Simulation summary

- KMgSb [P63/mmc]: r²SCAN (remark: doubtful: two programs disagree under PBEsol) lowest q = 0 optical phonon frequency ν_opt (minus sign if imaginary) 43.35 1/cm
- Li2BaPt3 [P6/mmm]: r²SCAN ΔEf -0.78 eV atom⁻¹
- MnFe2B4 [Immm]: r²SCAN shear modulus 170 GPa, elastic modulus (E) 411 GPa
- ScZr2Ir3 [P4/mmm]: r²SCAN ε1 at 633 nm -4.2, imaginary permittivity ε″ at 633 nm 14
- smithsonite (ZnCO3) [R-3c]: PET-OMat (a learned potential that was trained on PBE), at its own relaxed structure and not DFT's ΔEf -1.40 eV atom⁻¹; vs measured: formation enthalpy -812.78 kJ/mol (smithsonite, 298 K)
- Pr5Si2O8(SeO3)3F [P-1], F_i: HSE (remark: 4f levels left out) (-/+) thermodynamic transition level above the valence band edge 1.68 eV, (-/+) thermodynamic transition level below the conduction band edge 3.91 eV
- ScNb3Se6 [P63/mcm]: r2SCAN shifted to the HSE06 gap ordinary refractive index at 589 nm 4.61, refractive index along the c axis at 589 nm 3.75
- Tl4Y3BiS8 [R-3m]: HSE calculated VBM–CBM gap 1.56 eV